Computed values

PET-OMAD-S (machine-learned potential) run on BaSrHf₂O₆ (R3), +0.75% shear, axes [0001] and [11-20] finished: energy difference ΔE with respect to the unstrained lattice = 0.140 meV atom⁻¹, stress in shear = 0.378 GPa
a dielectric-dependent hybrid + spin-orbit coupling run on BaTiO₃–NaTaₓNb₁₋ₓO₃ (x = 0.75) heterointerface, pseudomorphic on GdScO₃(001) finished: Ev(first layer) - Ev(second layer) = 0.416 eV, calculated band gap Eg of the first layer = 3.199 eV, calculated band gap Eg of the second layer = 3.773 eV
r2SCAN+rVV10 run on Ba2PAt (R-3m) finished: 5p orbital population per Ba atom (occupied states) = 6.0, normalized first moment of the occupied Ba 5p projected density of states about the VBM = -12.74 eV, 3p orbital population per P atom (occupied states) = 5.0, normalized first moment of the occupied P 3p projected density of states about the VBM = -0.29 eV, 6p orbital population per At atom (occupied states) = 5.7, normalized first moment of the occupied At 6p projected density of states about the VBM = -3.03 eV
r2SCAN meta-GGA run on CsRb2YI6 (R3), Se substituting for I (site 1 of 2), 1 in 18 finished: calculated width of the largest electronic gap close to EF = 2.149 eV, calculated occupied-unoccupied gap = 1.155 eV